{"formula": "Be4Si3BC3N", "sg": "#156", "case": "start: r²SCAN", "xc": "G0W0 from r²SCAN", "smallest direct quasiparticle gap from G0W0 on top of r2SCAN [eV]": 3.98, "direct QP gap minus fundamental QP gap (G_0W_0 from r2SCAN) [eV]": 2.70}
{"formula": "HfBaSe3", "sg": "#62", "case": "start: r²SCAN", "xc": "G0W0 from r²SCAN", "smallest direct quasiparticle gap from G0W0 on top of r2SCAN [eV]": 1.43, "direct QP gap minus fundamental QP gap (G_0W_0 from r2SCAN) [eV]": 0.00}
{"formula": "aluminum monoxycarbide", "sg": "#166", "case": "start: r²SCAN", "xc": "G0W0 from r²SCAN", "smallest direct quasiparticle gap from G0W0 on top of r2SCAN [eV]": 2.30, "direct QP gap minus fundamental QP gap (G_0W_0 from r2SCAN) [eV]": 0.00}
{"formula": "IrLi3H6", "sg": "#162", "case": "start: r²SCAN", "xc": "G0W0 from r²SCAN", "smallest direct quasiparticle gap from G0W0 on top of r2SCAN [eV]": 6.10, "direct QP gap minus fundamental QP gap (G_0W_0 from r2SCAN) [eV]": 0.16}